Computed values

CoSeO3·H2O [P21/c, no. 14] | r2SCAN+U+rVV10 | ρ: 3.93 g/cm³ | decomposition energy (negative if stable): 8 meV/atom
C$_6$H$_{16}$Cu$_2$N$_2$O$_{12}$ [P$\bar{1}$] | r2SCAN+rVV10 | energy above hull (E$_{hull}$): 108 meV/atom | cohesive energy: 4.39 eV per atom | ρ: 2.19 g/cm³
ScAuGa [Pnma] | r²SCAN | C$_{abs}$/V of a small sphere in water (400–700 nm): 16 μm²/μm³ | C$_{abs}$/V of a small sphere in water (700–1350 nm): 6.7 μm²/μm³
InAsS$_3$ [Pnma], $\mathrm{S_{In}}$ defect, in the growth that favours it most | r2SCAN+rVV10 with HSE06 band edges (remark: further charges may be stable) | ΔE$_f$(q = +1) with the Fermi energy at the VBM: -0.06 eV | ΔE$_f$(q = -1) with the Fermi energy at the VBM: 2.27 eV
HfZr$_2$Ni$_3$PdAs$_4$ [Pm] | r²SCAN | formation energy per atom: -0.85 eV per atom
Nb5W4 [I4/mmm], (100) surface, 9.7 Å film | GGA-PBEsol | surface energy per unit area: 3.92 J m⁻²
Cs$_2$KRhCl$_6$ [Fm$\bar{3}$m] | r²SCAN | lowest zone-center optical phonon frequency (negative if imaginary): 34.21 cm^-1 | mean high-frequency relative permittivity: 2.962 | direction-averaged n(0): 1.721 | birefringence (n$_e$ − n$_o$): 0.000
Pb$_6$S$_5$Se [C2/m] | r²SCAN (remark: without LO-TO splitting) | highest-frequency Γ mode without LO–TO splitting: 222 cm^-1
Sc$_6$PtP$_2$Se$_3$ [C2/m] | r²SCAN | minimum Sc–P interatomic distance: 2.62 angstrom | minimum Sc–Pt interatomic distance: 2.65 angstrom | minimum Sc–Se interatomic distance: 2.73 angstrom
Pt2Bi5 [C2/c] | r2SCAN+rVV10 | formation energy per atom: -0.18 eV per atom
LaMnSbO$_6$ [P312], +1% biaxial strain in the (0001) plane | r2SCAN+rVV10 | magnetization M: 0.33 μ_B/atom
AsSF [P2$_1$/m] | r2SCAN+rVV10 | average Bader charge of As: 1.26 e | average Bader charge of S: -0.54 e | average Bader charge of F: -0.72 e
Mn2CoGe [P4/mmm] | r²SCAN | bulk modulus B: 132 GPa
WReTe$_4$ [P$\bar{1}$], two-dimensional crystal, 2 layers | r2SCAN+D3(BJ) | work function φ: 4.49 eV
LaPtGa3 [I4mm], (100) surface, 8.7 Å film | HISS | calculated energy gap: 0.00 eV
SrRu$_2$Ge$_2$ [I4/mmm] | LDA | DOS near E$_F$ (about ±0.2 eV): 0.512 states/eV per atom
CaNb$_2$Rh$_3$ [P4/mmm] | r²SCAN | D(E$_F$): 1.09 per eV per atom
HgP$_2$ [P4$_3$2$_1$2], $\mathrm{O_{P}}$ defect, site 8b at 0.02 0.02 0.63 | r2SCAN with HSE06 band edges | (+/0) donor level above the valence band: 0.93 eV | (+/0) donor level below the conduction band: 0.88 eV | (0/-) acceptor level above the valence band: 0.94 eV | (0/-) acceptor level below the conduction band: 0.88 eV
Sc$_2$SbP [P6$_3$/mmc] | r²SCAN | formation energy per atom: -1.38 eV per atom
1T-niobium disulfide, -2.4% uniaxial strain along [1-100] | r2SCAN+D3(BJ) | DOS near E$_F$ (about ±0.2 eV): 0.546 states/eV per atom | Fermi-surface average of v$_F$: 4.855 10⁵ m/s | energy difference ΔE with respect to the unstrained lattice: 5.483 meV/atom | tension-positive uniaxial stress: -3.910 GPa
MgCrRh$_6$ [P4/mmm] | r²SCAN | shear modulus G: 107 GPa | Young's modulus of elasticity: 275 GPa | Poisson's ratio σ: 0.29 | ρ: 10.4 g/cm³ | bulk modulus −V(∂P/∂V): 215 GPa | universal anisotropic index: 0.64
KAg$_2$PSe$_4$ [I$\bar{4}$2m] | r²SCAN | ρ: 4.794 g/cm³ | nearest-neighbor distance averaged over all atoms: 2.477 angstrom | lattice constant a: 6.965 angstrom | lattice parameter c: 8.592 angstrom | average first-shell bond length around the Se site: 2.219 angstrom
CaAl2Si2-type BaMg$_2$As$_2$ [P$\bar{3}$m1], $\mathrm{Mg_{Ba}}$ defect, in the growth that favours it most | r2SCAN+rVV10 with HSE06 band edges | ΔE$_f$(q = +2) with the Fermi energy at the VBM: 1.06 eV | ΔE$_f$(q = 0) with the Fermi energy at the VBM: 0.77 eV
KLi$_2$Sb [Pmmn], (100)-oriented surface, 14.2 Å film | r²SCAN | VBM depth below vacuum: 3.89 eV